DFT results

Within DFT-PBEsol, Nb2GaAl3 (space group R-3m) is found to have a cell volume per atom of 15 Å^3/atom.
A Se monovacancy (V_Se) in orthorhombic Cd2ZnTe2Se (space group Cmc21, orthorhombic) was studied in DD-RSH-CAM, where its transition level (0/+2) above Ev equals 0.84 eV, its transition level (0/+2) below Ec equals 1.37 eV, its transition level (-2/0) above Ev equals 2.19 eV and its transition level (-2/0) below Ec equals 0.01 eV.
Within PBEsol+DMFT at 600 K, orthorhombic Ca6Ti5VN12 (space group Pmm2, orthorhombic) (double counting: following, bands: pbesol, kelvin: 600) is found to have a magnetic-ion contribution to the states at the poorer edge of the DMFT gap (0 if there is no gap or a wide band sets it) of 0.00 %.
monoclinic Zn4Ga5Al2 (space group C2/m, monoclinic) was studied in DFT-r2SCAN, where its spectral width of the indefinite-permittivity range equals 0.00 eV and its mean imaginary part of the interband dielectric function from 800 to 2500 nm equals 87.
orthorhombic Y2ScRh3Ni3In3 (space group Imm2, orthorhombic) (under biaxial strain of +1% in the (010) plane) was studied in DFT-r2SCAN, where its largest Rh–ligand distance in the first coordination shell equals 3.465 Å and its strain perpendicular to the (010) plane equals -1.038 %.
orthorhombic Sc2Se2Te (space group Immm, orthorhombic) (P = 2 GPa) was studied in DFT (LDA), where its cell volume per atom equals 24 Å^3/atom.
Within r²SCAN with HSE06 band edges, interstitial Li in ZnSeO3 (space group Pnma) (in the growth that favours it most) (remark: further charges may be stable) is found to have a ΔEf(q = +1) with the Fermi energy at the VBM of 0.09 eV.
orthorhombic Ga6AlAsSb6 (space group Imm2, orthorhombic) (uniaxially strained by +1% along [100]) was studied in DFT-PBEsol, where its total energy per atom referenced to zero strain equals 0.720 meV atom⁻¹ and its axial stress under uniaxial loading (tensile positive) equals 0.828 GPa.